Calculated properties

PBE gives L21 Ni2MnIn a unit-cell volume of 222.5 Å³ and a number of atoms in the cell of 16.

rigid-ion Morse (force field) gives ilmenite-type MnSnO3 in R-3 a unit-cell volume (hexagonal axes, Z = 6) of 364.8 Å³.

PBEsol gives SrMg2Pt in Cmcm, orthorhombic a unit-cell volume (16 atoms) of 386.7 Å³.

PBEsol gives Hg4SSeTe2 in Ama2, orthorhombic a unit-cell volume of 984.1 Å³ and a number of formula units Z of 4.

SevenNet-0 (machine-learned potential) predicts that Sc3RuC4 in Immm, orthorhombic has a unit-cell volume (Z = 2) of 186.4 Å³.

HSE06 predicts that YAgSnTe3 in P2_1/m, monoclinic has a unit-cell volume (12 atoms) of 364.5 Å³.

r2SCAN gives CsKAl2Si2 in P4mm, tetragonal a unit-cell volume of 169.9 Å³ and a number of atoms in the cell of 6.

r2SCAN gives ScGa3O6 in P2_1/m, monoclinic a unit-cell volume of 222.2 Å³, a number of atoms in the cell of 20 and a volume per atom of 11.11 Å³.

r2SCAN predicts that Hf3Ni4Bi4 in I-42m, tetragonal has a unit-cell volume (Z = 2) of 462.7 Å³ and a volume per atom of 21.03 Å³.

GFN1-xTB (tight binding) predicts that TiSi5N8 in I-4, tetragonal has a unit-cell volume (28 atoms) of 291.2 Å³ and a volume per atom of 10.40 Å³.

SevenNet-0 (machine-learned potential) predicts that Ta2V2Si4SbP3 in I4mm has a unit-cell volume of 363.0 Å³ and a number of atoms in the cell of 24.

r2SCAN gives Ti3Te in Pm-3m, cubic a unit-cell volume of 70.84 Å³ and a number of formula units Z of 1.

r2SCAN predicts that MnCo5P in P4/mmm, tetragonal (remark: doubtful) has a unit-cell volume of 80.33 Å³ and a number of atoms in the cell of 7.

optPBE-vdW predicts that Zr2Zn2GaAl in P-6m2, hexagonal has a unit-cell volume of 106.1 Å³ and a number of formula units Z of 1.

PET-OMat-S (machine-learned potential) predicts that V8Ni7Rh in Imm2 has a unit-cell volume (32 atoms) of 391.7 Å³.

r2SCAN gives Ta3Se12I in P4/mnc a unit-cell volume of 1813 Å³ and a number of atoms in the cell of 64.

r2SCAN predicts that chalcopyrite ZnGeP2 in I-42d has a unit-cell volume of 317.9 Å³ and a number of atoms in the cell of 16.

PET-OMat-S (machine-learned potential) gives BaSrAg2PAs in Imm2, orthorhombic a unit-cell volume (24 atoms) of 629.2 Å³.

r2SCAN+rVV10 gives MgBeS2 in Pnma, orthorhombic a unit-cell volume of 272.0 Å³ and a number of formula units Z of 4.

PBE predicts that scandium fluoride in Pnma, orthorhombic has a unit-cell volume of 182.5 Å³ and a number of atoms in the cell of 16.

r2SCAN+rVV10 predicts that InGaS2 in Cmc21 has a unit-cell volume (48 atoms) of 1149 Å³.

r2SCAN+rVV10 gives CsNa in Fd-3m, cubic a unit-cell volume (16 atoms) of 1030 Å³.

r2SCAN gives LiBeSnPN4 in Pc, monoclinic a unit-cell volume of 159.0 Å³ and a number of formula units Z of 2.

MS2 predicts that Li3YAs2 in P-3m1, trigonal has a unit-cell volume (6 atoms) of 103.1 Å³.

PET-OMAD-S (machine-learned potential) gives B2 nickel monoaluminide in Pm-3m, cubic a unit-cell volume (2 atoms) of 23.47 Å³.

PBEsol+D3(BJ) predicts that AlIn5As6 in P-31m, trigonal has a unit-cell volume (12 atoms) of 256.2 Å³.

PBEsol gives Sn4C3O in Cmmm a unit-cell volume of 221.0 Å³ and a number of atoms in the cell of 16.

PBE predicts that ZrWGe2Si2 in Amm2, orthorhombic has a unit-cell volume of 190.9 Å³ and a number of formula units Z of 2.

PBE gives TaMoN2 in Pmm2 a unit-cell volume (Z = 1) of 42.34 Å³.

MACE-MPA-0 (machine-learned potential) predicts that Mn3SnC in R-3m, rhombohedral (remark: doubtful) has a unit-cell volume (hexagonal axes) of 186.2 Å³, a number of atoms in the cell of 15 and a volume per atom of 12.41 Å³.

PBEsol gives Sr2ZrPt3Sb4 in P-4m2, tetragonal a unit-cell volume of 238.2 Å³, a number of atoms in the cell of 10 and a volume per atom of 23.82 Å³.

HISS+SOC gives Cs2SnCl2I2 in I4/mmm, tetragonal a unit-cell volume of 603.6 Å³ and a number of atoms in the cell of 14.